DFT results

crystal; symmetry; case; method; computed electronic band gap [eV]
As3Ga4InP2; Imm2; -; HSE; 1.39
IrO4Ru; P-421m; 2 + 2 superlattice; HISS; 0.00
As2Mg4O; I4/mmm; -; HSE; 1.82
BaKS4V; P21/m; -; HSE; 2.48